Computed values

1. tetragonal Ag2MgY2 (space group P4/mbm): r2SCAN meta-GGA shear modulus 13.2 GPa, Young's modulus 37.2 GPa, Poisson ratio 0.40, density 5.70 g/cm³, hydrostatic bulk modulus 64.0 GPa, universal anisotropy index 0.32
2. monoclinic C14H18N2O5Zn (space group C2/c): r²SCAN+rVV10 shear modulus 12.6 GPa, Young's modulus 33.5 GPa, Poisson ratio 0.34, density 1.89 g/cm³, hydrostatic bulk modulus 31.4 GPa, universal anisotropy index 2.9
3. monoclinic CuAg2F6 (space group P2_1/c): r2SCAN meta-GGA shear modulus 18.3 GPa, Young's modulus 50.3 GPa, Poisson ratio 0.37, density 5.35 g/cm³, hydrostatic bulk modulus 64.6 GPa, universal anisotropy index 3.3
4. orthorhombic Ni2WSi3 (space group Pmc2_1): r2SCAN meta-GGA shear modulus 117 GPa, Young's modulus 293 GPa, Poisson ratio 0.26, density 8.33 g/cm³, hydrostatic bulk modulus 197 GPa, universal anisotropy index 0.37
5. orthorhombic AuBaGe2 (space group Cmcm): r2SCAN meta-GGA shear modulus 30.0 GPa, Young's modulus 77.4 GPa, Poisson ratio 0.29, density 8.04 g/cm³, hydrostatic bulk modulus 60.8 GPa, universal anisotropy index 0.43
6. orthorhombic Au2BaSiTe4 (space group I222): r²SCAN+rVV10 shear modulus 9.8 GPa, Young's modulus 26.2 GPa, Poisson ratio 0.35, density 6.85 g/cm³, hydrostatic bulk modulus 26.3 GPa, universal anisotropy index 2.5
7. tetragonal Ca2BaSbP (space group P4mm): r²SCAN+rVV10 shear modulus 11.8 GPa, Young's modulus 31.2 GPa, Poisson ratio 0.32, density 3.26 g/cm³, hydrostatic bulk modulus 27.8 GPa, universal anisotropy index 2.1
8. AlTiBO5 (space group P21/c): r²SCAN+U shear modulus 119 GPa, Young's modulus 298 GPa
9. CaS3O10 (space group P21/c): r2SCAN meta-GGA shear modulus 19.5 GPa, Young's modulus 48.4 GPa, Poisson ratio 0.24, density 2.55 g/cm³, hydrostatic bulk modulus 31.0 GPa, universal anisotropy index 0.47
10. monoclinic V3ErO9 (space group C2/c): r2SCAN meta-GGA shear modulus 18 GPa, Young's modulus 46 GPa
11. NiPdF6 (space group R-3): r²SCAN+U shear modulus 35.2 GPa, Young's modulus 85.5 GPa, Poisson ratio 0.22, density 4.94 g/cm³, hydrostatic bulk modulus 47.0 GPa, universal anisotropy index 2.4
12. PtZnSn (space group F-43m): r2SCAN meta-GGA shear modulus 25.5 GPa, Young's modulus 71.6 GPa, Poisson ratio 0.40, density 10.8 g/cm³, hydrostatic bulk modulus 122 GPa, universal anisotropy index 0.30
13. SnSbAs2 (space group Cm): r²SCAN+rVV10 shear modulus 15.6 GPa, Young's modulus 42.7 GPa, Poisson ratio 0.37, density 6.57 g/cm³, hydrostatic bulk modulus 46.7 GPa, universal anisotropy index 28
14. hexagonal InPt2Y (space group P6_3/mmc): r2SCAN meta-GGA shear modulus 40.0 GPa, Young's modulus 109 GPa, Poisson ratio 0.36, density 12.2 g/cm³, hydrostatic bulk modulus 134 GPa, universal anisotropy index 0.26
15. MgTi3O6 (space group R-3): r²SCAN+U shear modulus 90 GPa, Young's modulus 225 GPa
16. trigonal GaGeAs (space group P3m1): r²SCAN+rVV10 shear modulus 50 GPa, Young's modulus 122 GPa
17. orthorhombic Pt3PdLa4 (space group Pmm2): r2SCAN meta-GGA shear modulus 21.0 GPa, Young's modulus 58.2 GPa, Poisson ratio 0.38, density 10.2 g/cm³, hydrostatic bulk modulus 84.1 GPa, universal anisotropy index 0.70
18. monoclinic Ga2Zn3Te6 (space group C2): r²SCAN+rVV10 shear modulus 23.3 GPa, Young's modulus 58.8 GPa, Poisson ratio 0.26, density 5.67 g/cm³, hydrostatic bulk modulus 41.2 GPa, universal anisotropy index 0.79
19. Ni5GaB (space group P4/mmm): r2SCAN meta-GGA shear modulus 81.2 GPa, Young's modulus 217 GPa, Poisson ratio 0.33, density 8.59 g/cm³, hydrostatic bulk modulus 218 GPa, universal anisotropy index 1.1
20. zinc-blende CuCl: r²SCAN+rVV10 shear modulus 8 GPa, Young's modulus 23 GPa [measured: shear modulus = 8.9 GPa, Young's modulus = 24.8 GPa]
21. Hf3MnAl3Ge2 (space group P-62m): r2SCAN meta-GGA shear modulus 86.5 GPa, Young's modulus 213 GPa, Poisson ratio 0.23, density 9.05 g/cm³, hydrostatic bulk modulus 130 GPa, universal anisotropy index 0.34
22. hexagonal ScYCSe (space group P6_3mc): r2SCAN meta-GGA shear modulus 75.4 GPa, Young's modulus 185 GPa, Poisson ratio 0.23, density 5.09 g/cm³, hydrostatic bulk modulus 112 GPa, universal anisotropy index 0.05
23. hexagonal Ni3Co2Te (space group P6_3/m): r2SCAN meta-GGA shear modulus 53 GPa, Young's modulus 137 GPa
24. orthorhombic Ru3FeTi4 (space group Pmmm): r2SCAN meta-GGA shear modulus 112 GPa, Young's modulus 285 GPa, Poisson ratio 0.27, density 8.11 g/cm³, hydrostatic bulk modulus 209 GPa, universal anisotropy index 0.39
25. tetragonal AlIn3Ti4 (space group P4/mmm): r2SCAN meta-GGA shear modulus 64.3 GPa, Young's modulus 160 GPa, Poisson ratio 0.24, density 6.36 g/cm³, hydrostatic bulk modulus 102 GPa, universal anisotropy index 0.47
26. tetragonal VTiO4 (space group I4_1md): r²SCAN+U shear modulus 118 GPa, Young's modulus 307 GPa, Poisson ratio 0.30, density 4.45 g/cm³, hydrostatic bulk modulus 256 GPa, universal anisotropy index 1.0
27. cubic Be2FeTi (space group Fm-3m): r2SCAN meta-GGA shear modulus 67 GPa, Young's modulus 171 GPa
28. orthorhombic InBiO3 (space group Pnma): r2SCAN meta-GGA shear modulus 60.4 GPa, Young's modulus 159 GPa, Poisson ratio 0.32, density 8.99 g/cm³, hydrostatic bulk modulus 148 GPa, universal anisotropy index 0.14
29. Sc2PS (space group R-3m): DFT (PBEsol) shear modulus 70 GPa, Young's modulus 172 GPa
30. cubic GaAg2Mg (space group Fm-3m): r2SCAN meta-GGA shear modulus 24.8 GPa, Young's modulus 67.8 GPa, Poisson ratio 0.37, density 7.57 g/cm³, hydrostatic bulk modulus 84.1 GPa, universal anisotropy index 7.2
31. tetragonal Au4Ba2Ge3Si (space group P-4m2): r2SCAN meta-GGA shear modulus 33.8 GPa, Young's modulus 88.1 GPa, Poisson ratio 0.31, density 9.69 g/cm³, hydrostatic bulk modulus 75.5 GPa, universal anisotropy index 0.23
32. triclinic TiCuO3 (space group P1): r²SCAN+U shear modulus 93 GPa, Young's modulus 241 GPa